First-principles data

Q: What does r²SCAN give for a substitutional cobalt impurity at the gold site in TiAu4 (space group No. 12) (1 in 24)?
A: The substitution energy is 0.48 eV.